Computed values

HfZrV2Ge2 (space group I4mm); MACE-MPA-0 (machine-learned potential); lowest optical phonon at the zone centre (negative if imaginary): 102.0 cm⁻¹
laitakarite (Bi4Se3) (space group R-3m), -4.5% uniaxial strain along [1-100]; GFN1-xTB (tight binding); lowest optical phonon at the zone centre (negative if imaginary): 20.27 cm⁻¹
ordered Ge0.5SiSn0.5PbC2 (space group P1), +0.5% axial strain in the [001] direction; PBEsol; lowest optical phonon at the zone centre (negative if imaginary): 84.35 cm⁻¹
strontium indate (space group Pnma), +2.4% axial strain in the [001] direction; r2SCAN; lowest optical phonon at the zone centre (negative if imaginary): 69.55 cm⁻¹; mean electronic relative permittivity: 4.200; long-wavelength refractive index (mean over directions): 2.050
YCo2Ge2 (space group I4/mmm), +1.5% biaxial strain in the (001) plane; PBEsol; lowest optical phonon at the zone centre (negative if imaginary): 141.8 cm⁻¹
antifluorite lithium oxide; PBEsol; lowest optical phonon at the zone centre (negative if imaginary): 450.5 cm⁻¹
BaAgGa3 intermetallic (space group I4mm); optB88-vdW; lowest optical phonon at the zone centre (negative if imaginary): 65.28 cm⁻¹
Zr4AgGa intermetallic (space group I422), -0.8% axial strain in the [100] direction; PBEsol; lowest optical phonon at the zone centre (negative if imaginary): 95.48 cm⁻¹